Calculated properties

## HgLi$_2$OBr$_2$ (Cmc2$_1$, No. 36)
r2SCAN+rVV10 results
remark: without LO-TO splitting
maximum zone-center phonon frequency (no LO-TO splitting): 586 cm⁻¹